formula	space group	method	conventional cell volume [Å³]	number of atoms in the cell
Mg2SeTe	P3m1	DFT (PBEsol)	118.3	4